Computed values

* In4RhY5 (space group P4/mmm): r2SCAN meta-GGA magnetisation 0.008 T, spin polarisation at Fermi level 0.0 %
* Al4Rh3Fe (space group P4/mmm): r2SCAN meta-GGA magnetisation 0.059 T, spin polarisation at Fermi level -2 %
* IrNiCrW (space group Pmmm): r2SCAN meta-GGA magnetisation 0.22 T, spin polarisation at Fermi level -10 %
* Pd9CoMn2 (space group P4/mmm): r2SCAN meta-GGA magnetisation 0.88 T, spin polarisation at Fermi level -49 %
* Cu2Ba2O5 (space group Pbam): r2SCAN meta-GGA magnetisation 0.027 T, spin polarisation at Fermi level -59 %
* NaCuCdF6 (space group P-31c): r2SCAN meta-GGA magnetisation 0.20 T
* Rb4Ce3VS8 (space group R-3m): r2SCAN+rVV10 magnetisation 0.13 T, spin polarisation at Fermi level 100 %
* Ga2Pt9V (space group P4/mmm): r2SCAN meta-GGA magnetisation 0.060 T, spin polarisation at Fermi level 12 %
* SnRhAcO6 (space group P-31c): r2SCAN meta-GGA magnetisation 0.18 T, spin polarisation at Fermi level -100 %
* VCuKBr5 (space group C2/c): r2SCAN+U+rVV10 magnetisation 0.11 T
* C14H26CuO20S2 (space group P-1): r2SCAN+rVV10 magnetisation 0.020 T
* Cr3NbP6O24 (space group R3): r2SCAN+U magnetisation 0.13 T
* PtNi3Ca2Ge4 (space group P-4m2): r2SCAN meta-GGA magnetisation 0.040 T, spin polarisation at Fermi level -1 %
* C22H18CuN10O14S4 (space group P-1): r2SCAN+rVV10 magnetisation 0.016 T
* Mn3Tl5Cl12 (space group P-62m): r2SCAN+U+rVV10 magnetisation 0.31 T, spin polarisation at Fermi level 64 %
* Ca2FeAl2HSi4BO16 (space group P-1): r2SCAN+U magnetisation 0.16 T
* Mn4V3Ge (space group Pmmm): r2SCAN meta-GGA magnetisation 0.53 T, spin polarisation at Fermi level 82 %
* Sn4CoMg (space group I4/mcm): r2SCAN meta-GGA magnetisation 0.093 T, spin polarisation at Fermi level 64 %
* Zn2Mn(PO4)2 (space group P-1): r2SCAN+U magnetisation 0.39 T
* Ti2NbFe3 (space group P4/mmm): r2SCAN meta-GGA magnetisation 0.28 T, spin polarisation at Fermi level 10 %
* Fe3P4O16 (space group P2_1/c): r2SCAN+U magnetisation 0.49 T, spin polarisation at Fermi level 100 %
* Mn3Ir (space group P63/mmc): r2SCAN meta-GGA magnetisation 0.83 T, spin polarisation at Fermi level -33 %
* MoLiO2 (space group R-3m): r2SCAN+U magnetisation 0.00 T, lead of parallel spins over the best other order -229 meV per magnetic atom
* ZrMg5Sc2 (space group I4/mmm): r2SCAN meta-GGA magnetisation 0.064 T, spin polarisation at Fermi level 22 %